compound, symmetry, functional, spectral position of the reflectivity minimum [nm], dip reflectivity R_dip [%]
SrCaY2Te4, P2/m, r2SCAN+rVV10, 680, 10